Computed values

Q: What does r2SCAN give for AlZrPt₂ (space group P6₃/mmc)?
A: The unit cell volume (8 atoms) is 137.3 Å³ and the volume per atom is 17.16 Å³.

Task: estimate the PBE result for Ir₂MoZrSi₂ (space group Pmc2₁).
Answer: unit cell volume 183.8 Å³, number of atoms in the cell 12 and volume per atom 15.32 Å³